Simulation summary

Ba4Hf3O10 (I4/mmm), self-trapped hole
functional: DFT (r2SCAN)
self-trapping energy: 0.47 eV
level position above the VBM: 1.45 eV
lattice deformation energy: 0.98 eV
hopping energy barrier E_hop: 0.07 eV

TiF (R-3m, No. 166), under 3 GPa pressure
functional: PBEsol+DMFT
largest local d moment surviving at long times in the paramagnet: 0.067 μB
largest unscreened (instantaneous) d-shell local moment: 1.550 μB
quasiparticle mass enhancement: 1.240

o-HfO2 (Pca2_1, No. 29), Si–Ta defect pair (Si_Hf–Ta_Hf)
functional: PBE0
remark: some electrons of Si_Hf–Ta_Hf(-6) may be the host's own; Si_Hf–Ta_Hf(-6) may not be converged; some electrons of Si_Hf–Ta_Hf(-7) may be the host's own; Si_Hf–Ta_Hf(-7) may not be converged; the host may rearrange around Si_Hf–Ta_Hf(-6)
charge-state transition level (-6/-7) referenced to the VBM: 6.23 eV

CaLaLiS3 (C2/m, No. 12)
functional: PET-MAD-S 1.6 (machine-learned potential)
lowest optical-branch frequency at the BZ center (negative for an imaginary mode): 67.42 cm-1

YTiTaO6 (P2_1/c, No. 14)
functional: DFT (r2SCAN)
spin-orbit-corrected cohesive energy E_coh: 7.18 eV per atom

C8H18I4Si2 (P-1, No. 2)
functional: r2SCAN+rVV10 shifted to the HSE06 gap
refractive index for 589 nm light polarised at an angle of 45° to the b-axis: 1.81
refractive index at 33° from [001] at a wavelength of 589 nm: 1.91
refractive index at 589 nm in a direction 24° from the a axis: 2.00

ZnInGaO4 (R3m, No. 160), Be-for-In substitution
functional: hybrid DFT (HSE06)
charge-state transition level (+3/+2) referenced to the VBM: 0.51 eV
charge-state transition level (+3/+2) under the CBM: 2.52 eV
charge-state transition level (+2/+1) referenced to the VBM: 0.77 eV
charge-state transition level (+2/+1) under the CBM: 2.26 eV
charge-state transition level (+1/-1) referenced to the VBM: 1.05 eV
charge-state transition level (+1/-1) under the CBM: 1.98 eV

MgPt6Ga8 (R-3, No. 148)
functional: DFT (r2SCAN)
V_zz at the Mg nucleus: 2.63 ×10²¹ V/m²
asymmetry parameter η of the Mg EFG tensor: 0.00
Mg NQCC (absolute value): 12.7 MHz
Mg NQR frequency ν_NQR (highest line): 3.80 MHz